First-principles data

At the PBEsol+DMFT level, MoZr₂Si₆ (C222, no. 21) shows an electronic heat capacity coefficient of 5.625 mJ/(mol K²). At the PBEsol+DMFT level, AgPt₃Pd (C2/c, no. 15) shows an electronic heat capacity coefficient of 19.330 mJ/(mol K²). According to PBEsol+DMFT, TiZr₂N (Immm, no. 71) has an electronic heat capacity coefficient of 7.972 mJ/(mol K²). According to PBEsol+DMFT, AlMn₂WB₄ (Pmmm, no. 47) has an electronic heat capacity coefficient of 58.600 mJ/(mol K²). According to PBEsol+DMFT, NiPd₄(001) (I4/mmm, no. 139) (9.3 Å thick layer) has an electronic heat capacity coefficient of 36.885 mJ/(mol K²). According to PBEsol+DMFT, Co₂TaB₄ (Immm, no. 71) has an electronic heat capacity coefficient of 5.691 mJ/(mol K²). According to PBEsol+DMFT, La5Nb2O12 (C2/m) has an electronic heat capacity coefficient of 7.11 mJ/(mol K²). According to PBEsol+DMFT, Ni ([111] axis strained uniaxially by +1.5%) has an electronic heat capacity coefficient of 23.23 mJ/(mol K²). In experiments on unstrained Ni (Fm-3m), the Sommerfeld coefficient is 7.3 mJ/(mol K²) (approximate, below 5 K). According to PBEsol+DMFT, In₂Co₂Pd₃ (C2/m, no. 12) (+3% biaxial strain parallel to (100), zero out-of-plane strain) has an electronic heat capacity coefficient of 95.41 mJ/(mol K²). According to PBEsol+DMFT, Zr2VN2 (C2/m) has an electronic heat capacity coefficient of 5.905 mJ/(mol K²). At the PBEsol+DMFT level, LaPd2SbAs (Cmcm) (on the lattice of LaMn2SbAs) shows an electronic heat capacity coefficient of 5.200 mJ/(mol K²). At the PBEsol+DMFT level, Ni₄CaSb₂ (P4₂/mnm, no. 136) shows an electronic heat capacity coefficient of 22.617 mJ/(mol K²). According to PBEsol+DMFT, CoTe₅ (P2/m, no. 10) (3 GPa) has an electronic heat capacity coefficient of 10.122 mJ/(mol K²). According to PBEsol+DMFT, CoPt2Ni (P2/m) has an electronic heat capacity coefficient of 111.52 mJ/(mol K²). According to PBEsol+DMFT, VB (Pnma) has an electronic heat capacity coefficient of 1.412 mJ/(mol K²). At the PBEsol+DMFT level, TaTi₂Si₆(001) (C222, no. 21) (6.5 Å thick layer) shows an electronic heat capacity coefficient of 22.104 mJ/(mol K²).